Computed values

We ran TPSS on HfTi3H8 (hafnium titanium hydride) in I4/mmm and found that its D(E) averaged from about 0.4 eV below to about 0.4 eV above EF is 0.352 states/eV per atom.
When CsCl-type RuTi is calculated with PBE, the D(E) averaged from about 0.4 eV below to about 0.4 eV above EF is 0.301 states/eV per atom.
We ran LDA on AsP3 in R-3m and found that its D(E) averaged from about 0.4 eV below to about 0.4 eV above EF is 0.174 states/eV per atom, its mixing enthalpy (reference states: As and P, both in space group R-3m) is 39.94 meV atom⁻¹, its Voigt–Reuss–Hill shear modulus is 53.00 GPa, its polycrystalline Young's modulus (Hill) is 124.9 GPa, its C11 is 174.2 GPa and its C12 is 47.61 GPa.
We ran PBE+D3(BJ) on K2TlInO2Se2 in Pmm2 (2 + 2 superlattice) and found that its D(E) averaged from about 0.4 eV below to about 0.4 eV above EF is 0.203 states/eV per atom.
When SnCd2SSe2 in P3m1 is calculated with r2SCAN (remark: doubtful), the D(E) averaged from about 0.4 eV below to about 0.4 eV above EF is 0.055 states/eV per atom.
When Mg2AgPdSb2 (magnesium silver palladium antimonide) in P-4m2 is calculated with PBEsol (remark: doubtful), the D(E) averaged from about 0.4 eV below to about 0.4 eV above EF is 0.316 states/eV per atom.
When TiInN2 (titanium indium nitride) in P4/mmm is calculated with PBEsol, the D(E) averaged from about 0.4 eV below to about 0.4 eV above EF is 0.425 states/eV per atom, the Voigt–Reuss–Hill shear modulus is 108.0 GPa, the polycrystalline Young's modulus (Hill) is 277.7 GPa, the maximum zone-centre vibrational frequency of the computational cell is 602.6 cm⁻¹, the νH is 0.285 and the polycrystalline P-wave velocity is 7.103 km s⁻¹.
When intermetallic YNiIr in Imma (1/1 superlattice) is calculated with PBEsol, the D(E) averaged from about 0.4 eV below to about 0.4 eV above EF is 0.823 states/eV per atom.